AuGaGe (P6₃mc) by DFT (r2SCAN) -> average Bader charge of Au -0.70 e, average Bader charge of Ga 0.56 e, average Bader charge of Ge 0.14 e
InAl₂N₃ (Cmc2₁), (310)-oriented surface, terminated by InAlN₂ over Al by DFT (r2SCAN) -> vertical relaxation of surface indium (negative towards the centre of the slab) -0.09 Å, vertical relaxation of surface aluminum (negative towards the centre of the slab) -0.30 Å, vertical relaxation of surface nitrogen (negative towards the centre of the slab) -0.04 Å